Computed values

Compound	Symmetry	Method	L* value	a* (CIELAB colour)	CIE b*	Chroma C*
YIrCuSi2	I-4m2, No. 119	r2SCAN	74	2	7	7
ScZn3	P63/mmc, No. 194	r2SCAN	82	0.00	6	6
Er5S7	C2/m, No. 12	r2SCAN	45	1	-9	9
ordered K0.5Na1.5ZnGe	Pm, No. 6	r2SCAN	75	-3	-1	3
Rh2InGe	Pmmn	r2SCAN	78	-1	6	7
CaCo2PtSi2	Imma	r2SCAN	75	0.00	3	3
Au5Si2Bi2	P-1, No. 2	r2SCAN	84	1	4	4
Ca4AuGa	C2/c	r2SCAN	84	1	7	7